First-principles data

| crystal | symmetry | method | highest phonon frequency [cm-1] | highest longitudinal phonon frequency at gamma [cm-1] | mean phonon frequency [cm-1] | Debye temperature of the mean phonon frequency [K] | widest phonon gap [cm-1] | zero point energy [meV/atom] |
|---|---|---|---|---|---|---|---|---|
| Sc3GaO6 | Cmc21 | r2SCAN | 753 | 753 | 377 | 723 | 18 | 70.1 |